Simulation summary

Crystal	Space group	System	Functional	Remark	Result	measured
monoclinic Co2CdBr6	C2/m	-	r2SCAN+U+rVV10	-	in-plane m_e* 6.7 m_e; electron density-of-states effective mass 6.7 m_e; electron effective density of states (Nc) at 300 K 4.3e+20 cm⁻³; energy separation to the next conduction band of the same spin 0.02 eV; m_h* 2.7 m_e; in-plane effective mass of holes 1.8 m_e	-
Pd(111)/antimonene monolayer contact	-	-	r2SCAN+rVV10 with HSE06 band edges	this method failed a lab check: a barrier's change between two contacts, against spectra	electron injection barrier 1.008 eV; hole injection barrier 0.461 eV	-
orthorhombic Mo2Sr3N6	Imm2	-	r²SCAN	-	electron m* (∥ a) 0.26 m_e; conduction-band effective mass along c 1.3 m_e	-
tetragonal PdLi2F6	P42/mnm	electrons in the conduction band	r2SCAN with spin–orbit coupling	-	S (900 K, doping 1e+18 cm⁻³) -857 μV K⁻¹; S (900 K, doping 1e+19 cm⁻³) -658 μV K⁻¹; S (900 K, doping 1e+20 cm⁻³) -460 μV K⁻¹; S (900 K, doping 1e+21 cm⁻³) -260 μV K⁻¹	-
BaSeO4	Pnma	-	r²SCAN	-	m_h* along b 3.1 m_e; effective mass of holes in the c direction 7.0 m_e; m_h* (∥ a) 17 m_e	-
tetragonal AgRu3Sc4	P4/mmm	-	r²SCAN	-	mean Bader charge on scandium atoms 1.50 e; mean Bader charge on ruthenium atoms -1.63 e; mean Bader charge on silver atoms -1.10 e	-
Gadox (gadolinium oxysulfide)	-	-	r²SCAN	-	energy above the ground-state hull 0.0 meV/atom; atomization energy per atom 6.76 eV per atom; density ρ 7.33 g cm⁻³	density 7.3 g/cm³ (Tb-activated phosphor)
tetragonal In2Zn5S8	I-4m2	T = 600 K	r²SCAN	-	frequency at 50% cumulative lattice thermal conductivity 40 cm^-1; frequency at 90% cumulative lattice thermal conductivity 70 cm^-1	-